Calculated properties

Crystal; Symmetry; Method; ħω_p (intraband, unscreened) [eV]; Smallest eigenvalue of the unscreened plasma frequency tensor [eV]; Energy of the lowest plasmon mode [eV]; αs (opaque sample) [%]; Luminous transmittance T_lum for a 10 nm thin film [%]; Width of the hyperbolic region [eV]
tetragonal GeHf₄Zn; P4/mcc, #124; r2SCAN meta-GGA; 3.30; 2.75; 16.97; 45; 29; 0.00